When LiCdInSe3 (space group Cm) is calculated with r2SCAN+rVV10, the cell volume V is 319.2 Å³, the number of formula units Z is 2 and the volume per atom is 26.60 Å³.
We ran DFT-PBE on KBa2CuO3 (space group P4/mmm) and found that its unit cell volume (7 atoms) is 145.7 Å³ and its volume per atom is 20.82 Å³.
We ran HSEsol on the barium tin ruthenium oxide Ba4Sn11RuO16 (space group P1, no. 1) and found that its unit cell volume (32 atoms) is 595.2 Å³ and its volume per atom is 18.60 Å³.
When the copper indium selenide CuIn3Se5 (space group P1, no. 1) is calculated with HSE06+D3, the unit cell volume is 231.8 Å³ and the number of formula units Z is 1.
When Y3NiZn2 (space group P2/m) is calculated with DFT-r2SCAN, the cell volume is 127.9 Å³ and the number of formula units Z is 1.
When TaCo2B2 (space group Fmmm) is calculated with DFT-r2SCAN, the unit-cell volume (20 atoms) is 189.5 Å³ and the volume per atom is 9.474 Å³.
We ran MACE-MPA-0 (machine-learned potential) on Sr3LaO4 (space group C2/m) and found that its unit cell volume (16 atoms) is 290.4 Å³.
We ran GFN1-xTB (tight binding) on Mo3S7SeW (space group P3m1, no. 156) (remark: doubtful: it relaxed to a cell whose proportions differ from the given one's by over 8%) and found that its cell volume is 213.0 Å³ and its number of formula units Z is 1.